r2SCAN predicts that the Mg-Pd-In compound Mg₆Pd₂In (space group Immm) has a formation energy of -0.4 eV/atom. r2SCAN predicts that the Sr-In-Sn compound Sr₂In₂Sn₃ (space group C2/m) has a nearest neighbours (Sn–Sn) of 2.94 Å, a nearest neighbours (In–Sn) of 2.99 Å and a nearest neighbours (Sr–In) of 3.45 Å. r2SCAN gives the molybdenum gallium carbide Mo₃GaC₂ (space group P6̄m2) a formation energy of -0.1 eV/atom. r2SCAN predicts that CdGeN₂ (space group Pna2₁) (remark: signs depend on the cell's orientation) has a piezoelectric stress coefficient (e15) of -0.41 C/m², a piezoelectric stress coefficient (e24) of -0.38 C/m², a piezoelectric stress coefficient (e31) of -0.48 C/m², a piezoelectric stress coefficient (e32) of -0.55 C/m² and a piezoelectric stress coefficient (e33) of 0.86 C/m².